DFT results

Al7Au4Ca3 in C2/m by r2SCAN -> electrons per atom (filled shells, Au 5d) 9.6, band centre from the Fermi level (filled shells, Au 5d) -5.65 eV, electrons per atom (filled shells, Al 3p) 2.5, band centre from the Fermi level (filled shells, Al 3p) -3.30 eV
3R-InSe, +1% axial strain in the [1-100] direction by HSE06+D3 -> mean transverse strain -0.333 %
CuH in P6_3mc by r2SCAN -> hole mass (in the ab plane) 0.61 m_e, hole mass (along c) 0.39 m_e
BaCa6O17V4 in R-3m, mobile holes (h⁺) by HSE06 with spin–orbit coupling (remark: The holes are so heavy that they may hop rather than move in bands, which the calculation assumes) -> highest power factor over relaxation time (300 K) 0.99 ×10¹⁰ W/(m K² s), highest power factor over relaxation time (600 K) 0.56 ×10¹⁰ W/(m K² s), highest power factor over relaxation time (900 K) 0.41 ×10¹⁰ W/(m K² s)
Ca8As5P in I-4 by r2SCAN+rVV10 -> mean Bader basin volume (Ca) 14.4 Å³, mean Bader basin volume (As) 38.9 Å³, mean Bader basin volume (P) 37.2 Å³
Au2Bi3 in P2_1/m by r2SCAN+rVV10 -> interband ε2 (0.5 eV) 125, interband ε2 (0.75 eV) 81, interband ε2 (1 eV) 58, interband ε2 (1.25 eV) 38, interband ε2 (1.5 eV) 29, interband ε2 (2 eV) 19
Co2InSc in P4/mmm, neutral Sc on the In site (Sc_In), 32-atom simulation cell by LDA -> density of states within about 0.4 eV of the Fermi level 0.614 states/eV per atom
I4/mcm CoSn2(101) on Pmn21 Cu2HgSiSe4(010) by r2SCAN+rVV10 -> shortest distance across 2.37 Å, interface dipole -0.07 eV
alpha-quartz O2Si in P3_221 by r2SCAN shifted to the HSE06 gap -> refractive index at long wavelengths 1.52, electronic permittivity 2.32, refractive index at 589 nm 1.53, birefringence at long wavelengths 0.003, birefringence at 589 nm 0.003, Abbe number 93; vs experiment: refractive index = 1.5442 (α-quartz, at 589.2 nm), electronic permittivity = 2.4 (α-quartz), size of the birefringence = 0.00911 (quartz, single crystal, at 589 nm)
Li3Mg17Nd3Sr3Zn3 in R3m by r2SCAN (remark: 4f moments left out) -> magnetic moment 0.0 μB per atom
SSeSn, nanosheet by PBEsol -> ionization energy 6.3 eV
O5Sr2W in C2/c, conduction-band electrons by r2SCAN with spin–orbit coupling -> Seebeck coefficient at 300 K (doping 1e+18 per cm³) -512 μV/K, Seebeck coefficient at 300 K (doping 1e+19 per cm³) -317 μV/K, Seebeck coefficient at 300 K (doping 1e+20 per cm³) -143 μV/K, Seebeck coefficient at 300 K (doping 1e+21 per cm³) -72 μV/K
Pd2Pt7CuSb2 in Cmmm by r2SCAN -> formation energy -0.2 eV per atom
FMn6O11 in Cm by r2SCAN+U -> effective density of valence states at 300 K 4.4e+19 per cm³, distance to the next valence band of its spin 0.96 eV, distance to the valence top of the other spin 0.79 eV
Pm-3m VIr3(100) on Fm-3m LaSe(100) by r2SCAN+rVV10 -> work of separation 2.84 J/m², shortest distance across 2.69 Å, contact potential 2.84 eV
AuFe2O in Ima2 by r2SCAN -> calculated band gap 0.0 eV